Task: estimate the the study of a defect in HSE06 (with r2SCAN+rVV10's lattice and size correction) result for a substitutional F impurity at the O site in C6H5O4N3 (P-1).
Answer: defect's acceptor level by HSE06, above the valence-band top 2.97 eV, defect's deepest level by HSE06, from the nearer band edge 0.91 eV and dopant donor level below the conduction-band bottom, by HSE06 2.48 eV